Computed values

Cr3FeCo4 (I4/mmm), +3% biaxial strain in the (001) plane, other dimensions held by PBEsol+DMFT -> linear specific heat coefficient γ 50.208 mJ/(mol K²)
CoIr₂Y₂ (#71), external pressure of 15 GPa by PBEsol+DMFT -> linear specific heat coefficient γ 32.000 mJ/(mol K²)
Co2PtNi2 (R-3m) by PBEsol+DMFT -> linear specific heat coefficient γ 133.85 mJ/(mol K²)
MoZr₂Ge₂ (#127), biaxially strained by +3% in the (100) plane by PBEsol+DMFT -> linear specific heat coefficient γ 3.555 mJ/(mol K²)
Ni₄Nb (#166) by PBEsol+DMFT -> linear specific heat coefficient γ 54.15 mJ/(mol K²)
Cu₄Ni₅ (#139) by PBEsol+DMFT -> linear specific heat coefficient γ 45.729 mJ/(mol K²)
Ti2Tl (I4/mmm) by PBEsol+DMFT -> linear specific heat coefficient γ 7.284 mJ/(mol K²)
Ru₂LaGeSi (#107), +2.25% (001) biaxial strain, out-of-plane dimension fixed by PBEsol+DMFT -> linear specific heat coefficient γ 5.380 mJ/(mol K²)
AgCoTi₄ (#123) by PBEsol+DMFT -> linear specific heat coefficient γ 15.306 mJ/(mol K²)
TiNb₂SiC₄ (#156) by PBEsol+DMFT -> linear specific heat coefficient γ 11.072 mJ/(mol K²)
Mo₇V₅ (#12) by PBEsol+DMFT -> linear specific heat coefficient γ 21.10 mJ/(mol K²)
Mo₃ZrC₄ (#139) by PBEsol+DMFT -> linear specific heat coefficient γ 11.680 mJ/(mol K²)
MoZr₂Cd (#123) by PBEsol+DMFT -> linear specific heat coefficient γ 8.192 mJ/(mol K²)
Fe₃MnB₄ (#25) by PBEsol+DMFT -> linear specific heat coefficient γ 107.60 mJ/(mol K²)
Z phase (CrTaN) by PBEsol+DMFT -> linear specific heat coefficient γ 2.691 mJ/(mol K²)
Co₃TaS₄ (#215), same cell size and shape as VCo₃S₄ by PBEsol+DMFT -> linear specific heat coefficient γ 22.272 mJ/(mol K²)
Ta₂TiC₃ (#71), same cell size and shape as HfTa₂C₃ by PBEsol+DMFT -> linear specific heat coefficient γ 4.794 mJ/(mol K²)
Mg3VRh4 (P4/mmm), (110) surface, 4.3 Å film by PBEsol+DMFT -> linear specific heat coefficient γ 20.544 mJ/(mol K²)
AgCu₂Ni₄ (#38) by PBEsol+DMFT -> linear specific heat coefficient γ 75.81 mJ/(mol K²)
CoNi5S8 (F-43m) by PBEsol+DMFT -> linear specific heat coefficient γ 23.48 mJ/(mol K²)
Al₂NiCo₃Ir₂ (#47) by PBEsol+DMFT -> linear specific heat coefficient γ 49.648 mJ/(mol K²)
RhPdAs, (100) film, about 8 Å thick (on the ordered crystal's own axes) by PBEsol+DMFT -> linear specific heat coefficient γ 3.972 mJ/(mol K²)
1T-vanadium(IV) selenide (VSe2), +1% uniaxial strain parallel to [0001] by PBEsol+DMFT -> linear specific heat coefficient γ 11.853 mJ/(mol K²)
Zr2MoGe6 (C222) by PBEsol+DMFT -> linear specific heat coefficient γ 5.508 mJ/(mol K²)
ZrV₃S₅Te₃ (#156) by PBEsol+DMFT -> linear specific heat coefficient γ 91.01 mJ/(mol K²)
SnCu₂Ni (#38), same cell size and shape as AgCu₂Sn by PBEsol+DMFT -> linear specific heat coefficient γ 7.152 mJ/(mol K²)
Zn₃Cd₂Rh (#123) by PBEsol+DMFT -> linear specific heat coefficient γ 4.518 mJ/(mol K²)
AlCo₈ (#139) by PBEsol+DMFT -> linear specific heat coefficient γ 134.19 mJ/(mol K²)
VMo₃S₈ (#187), biaxially strained by -1.5% in the (0001) plane by PBEsol+DMFT -> linear specific heat coefficient γ 11.30 mJ/(mol K²)
Ni₃Co₃Pd (#160) by PBEsol+DMFT -> linear specific heat coefficient γ 133.28 mJ/(mol K²)
CsCl-type HfCo, same cell size and shape as CoIn by PBEsol+DMFT -> linear specific heat coefficient γ 7.654 mJ/(mol K²)
NiIrScY (#216) by PBEsol+DMFT -> linear specific heat coefficient γ 5.892 mJ/(mol K²)